formula	symmetry	functional	result
OsFe2Br8	No. 12	r2SCAN+U+rVV10	electric field gradient Vzz at Fe 17.7 ×10²¹ V/m²; EFG asymmetry (Fe) 0.45
HfBaLi2S4	No. 121	DFT-r2SCAN	electric field gradient Vzz at Li 0.191 ×10²¹ V/m²; EFG asymmetry (Li) 0.00; Li quadrupolar coupling magnitude 0.184 MHz; frequency of the uppermost Li NQR line 0.092 MHz; electric field gradient Vzz at Ba -2.09 ×10²¹ V/m²; EFG asymmetry (Ba) 0.00
Au5Pd6Ge	No. 71	DFT-r2SCAN	electric field gradient Vzz at Ge 4.74 ×10²¹ V/m²; EFG asymmetry (Ge) 0.09; Ge quadrupolar coupling magnitude 22.5 MHz; frequency of the uppermost Ge NQR line 3.74 MHz
ZnSn3P4O14	No. 14	DFT-r2SCAN	electric field gradient Vzz at Zn -15.0 ×10²¹ V/m²; EFG asymmetry (Zn) 0.49; Zn quadrupolar coupling magnitude 44.2 MHz; frequency of the uppermost Zn NQR line 12.7 MHz
Sc2FeGa3	P-1	DFT-r2SCAN	electric field gradient Vzz at Fe 5.45 ×10²¹ V/m²; EFG asymmetry (Fe) 0.06
Pd7Ge	Fm-3m	DFT-r2SCAN	electric field gradient Vzz at Ge 0.00 ×10²¹ V/m²
AuWNb2	No. 65	DFT-r2SCAN	electric field gradient Vzz at Nb 5.90 ×10²¹ V/m²; EFG asymmetry (Nb) 0.40; Nb quadrupolar coupling magnitude 45.6 MHz; frequency of the uppermost Nb NQR line 7.51 MHz; EFG asymmetry (W) 0.97
Am2PbSi2S8	No. 9	DFT-r2SCAN	electric field gradient Vzz at Pb 17.3 ×10²¹ V/m²; EFG asymmetry (Pb) 0.57
VCdCuO4	No. 63	DFT-r2SCAN	electric field gradient Vzz at V -1.16 ×10²¹ V/m²; EFG asymmetry (V) 0.06; V quadrupolar coupling magnitude 1.46 MHz; frequency of the uppermost V NQR line 0.313 MHz
Ga5CuO8	No. 216	DFT-r2SCAN	electric field gradient Vzz at Cu 0.00 ×10²¹ V/m²
BaGa2Sn6	P4/mmm	DFT-r2SCAN	electric field gradient Vzz at Ba 0.39 ×10²¹ V/m²; EFG asymmetry (Ba) 0.00; Ba quadrupolar coupling magnitude 2.20 MHz; frequency of the uppermost Ba NQR line 1.10 MHz; electric field gradient Vzz at Ga -1.14 ×10²¹ V/m²; EFG asymmetry (Ga) 0.00
CuPdSr	No. 187	DFT-r2SCAN	electric field gradient Vzz at Sr -4.30 ×10²¹ V/m²; EFG asymmetry (Sr) 0.00; Sr quadrupolar coupling magnitude 31.7 MHz; frequency of the uppermost Sr NQR line 5.29 MHz; electric field gradient Vzz at Pd 5.26 ×10²¹ V/m²; EFG asymmetry (Pd) 0.00
CaTlPS4	No. 11	r2SCAN+rVV10	electric field gradient Vzz at Tl 6.26 ×10²¹ V/m²; EFG asymmetry (Tl) 0.43; electric field gradient Vzz at Ca 1.70 ×10²¹ V/m²; EFG asymmetry (Ca) 0.67; Ca quadrupolar coupling magnitude 1.68 MHz; frequency of the uppermost Ca NQR line 0.343 MHz
Cs3PaSe8	I-42m	r2SCAN+rVV10	electric field gradient Vzz at Pa -20.6 ×10²¹ V/m²; EFG asymmetry (Pa) 0.00
TiNbRu	Cmcm	DFT-r2SCAN	electric field gradient Vzz at Ti -0.65 ×10²¹ V/m²; EFG asymmetry (Ti) 0.50; Ti quadrupolar coupling magnitude 3.89 MHz; frequency of the uppermost Ti NQR line 0.812 MHz; electric field gradient Vzz at Nb 4.77 ×10²¹ V/m²; EFG asymmetry (Nb) 0.20
IrIn2Ga	I41/amd	DFT-r2SCAN	electric field gradient Vzz at In -48.5 ×10²¹ V/m²; EFG asymmetry (In) 0.00; In quadrupolar coupling magnitude 905 MHz; frequency of the uppermost In NQR line 151 MHz; electric field gradient Vzz at Ga -27.4 ×10²¹ V/m²; EFG asymmetry (Ga) 0.00
AuCu2Pt3	No. 164	DFT-r2SCAN	electric field gradient Vzz at Cu -2.51 ×10²¹ V/m²; EFG asymmetry (Cu) 0.00; Cu quadrupolar coupling magnitude 13.4 MHz; frequency of the uppermost Cu NQR line 6.68 MHz
Zn6MnHf2	No. 164	DFT-r2SCAN	electric field gradient Vzz at Hf 16.2 ×10²¹ V/m²; EFG asymmetry (Hf) 0.01; Hf quadrupolar coupling magnitude 1323 MHz; frequency of the uppermost Hf NQR line 283 MHz; electric field gradient Vzz at Mn 1.46 ×10²¹ V/m²; EFG asymmetry (Mn) 0.19
SrF	No. 70	DFT-r2SCAN	electric field gradient Vzz at Sr 6.55 ×10²¹ V/m²; EFG asymmetry (Sr) 0.19; Sr quadrupolar coupling magnitude 48.3 MHz; frequency of the uppermost Sr NQR line 8.02 MHz; electric field gradient Vzz at F -0.22 ×10²¹ V/m²; EFG asymmetry (F) 0.97
RhMgCuO4	No. 74	r2SCAN+U	electric field gradient Vzz at Cu -14.5 ×10²¹ V/m²; EFG asymmetry (Cu) 0.11; Cu quadrupolar coupling magnitude 77.0 MHz; frequency of the uppermost Cu NQR line 38.6 MHz; electric field gradient Vzz at Mg 0.23 ×10²¹ V/m²; EFG asymmetry (Mg) 0.09
Pd3Sr2Ba2	No. 12	DFT-r2SCAN	electric field gradient Vzz at Ba 3.03 ×10²¹ V/m²; EFG asymmetry (Ba) 0.86; Ba quadrupolar coupling magnitude 17.3 MHz; frequency of the uppermost Ba NQR line 9.66 MHz; electric field gradient Vzz at Sr 6.00 ×10²¹ V/m²; EFG asymmetry (Sr) 0.85
Ba3SrPt8	R3m	DFT-r2SCAN	electric field gradient Vzz at Sr 0.01 ×10²¹ V/m²
FeZrSi	No. 62	DFT-r2SCAN	electric field gradient Vzz at Zr -2.26 ×10²¹ V/m²; EFG asymmetry (Zr) 0.37; Zr quadrupolar coupling magnitude 9.63 MHz; frequency of the uppermost Zr NQR line 2.81 MHz; electric field gradient Vzz at Fe 2.16 ×10²¹ V/m²; EFG asymmetry (Fe) 0.40
ZnCs3Cl5	No. 140	r2SCAN+rVV10	electric field gradient Vzz at Zn -0.35 ×10²¹ V/m²; EFG asymmetry (Zn) 0.00; Zn quadrupolar coupling magnitude 1.03 MHz; frequency of the uppermost Zn NQR line 0.308 MHz
HgMgNaF5	No. 15	DFT-r2SCAN	electric field gradient Vzz at Na 1.20 ×10²¹ V/m²; EFG asymmetry (Na) 0.41; Na quadrupolar coupling magnitude 3.02 MHz; frequency of the uppermost Na NQR line 1.55 MHz; electric field gradient Vzz at Mg 0.70 ×10²¹ V/m²; EFG asymmetry (Mg) 0.57
Pd6ScSb2	No. 12	DFT-r2SCAN	electric field gradient Vzz at Sc 2.42 ×10²¹ V/m²; EFG asymmetry (Sc) 0.52; Sc quadrupolar coupling magnitude 12.8 MHz; frequency of the uppermost Sc NQR line 2.67 MHz; electric field gradient Vzz at Sb -5.76 ×10²¹ V/m²; EFG asymmetry (Sb) 1
KSrBe2B2O6F	No. 176	DFT-r2SCAN	electric field gradient Vzz at B 2.62 ×10²¹ V/m²; EFG asymmetry (B) 0.00; B quadrupolar coupling magnitude 2.58 MHz; frequency of the uppermost B NQR line 1.29 MHz; electric field gradient Vzz at O 6.52 ×10²¹ V/m²; EFG asymmetry (O) 0.98
BiSc4Sb2Se	No. 10	DFT-r2SCAN	electric field gradient Vzz at Bi 1.29 ×10²¹ V/m²; EFG asymmetry (Bi) 0.97; Bi quadrupolar coupling magnitude 13.2 MHz; frequency of the uppermost Bi NQR line 2.02 MHz; electric field gradient Vzz at Se 1.60 ×10²¹ V/m²; EFG asymmetry (Se) 0.55
K2RbOBr	No. 123	r2SCAN+rVV10	electric field gradient Vzz at Br 1.94 ×10²¹ V/m²; EFG asymmetry (Br) 0.00; Br quadrupolar coupling magnitude 14.5 MHz; frequency of the uppermost Br NQR line 7.25 MHz
AlMoTiHf	No. 99	DFT-r2SCAN	electric field gradient Vzz at Al -1.27 ×10²¹ V/m²; EFG asymmetry (Al) 0.00; Al quadrupolar coupling magnitude 4.51 MHz; frequency of the uppermost Al NQR line 1.35 MHz
Na3La2PaSe6	C2/m	r2SCAN+rVV10	electric field gradient Vzz at La 3.06 ×10²¹ V/m²; EFG asymmetry (La) 0.08; La quadrupolar coupling magnitude 15.2 MHz; frequency of the uppermost La NQR line 3.27 MHz
FrAs4O6I	P6/mmm	r2SCAN+rVV10	electric field gradient Vzz at Fr -0.27 ×10²¹ V/m²; EFG asymmetry (Fr) 0.00; electric field gradient Vzz at As -24.1 ×10²¹ V/m²; EFG asymmetry (As) 0.00; As quadrupolar coupling magnitude 181 MHz; frequency of the uppermost As NQR line 90.5 MHz